First-principles data

## Hf7Ir (I4/mmm)
PET-OMat-S (machine-learned potential) results
lowest zone-centre optic mode frequency (negative when imaginary): 44.75 cm-1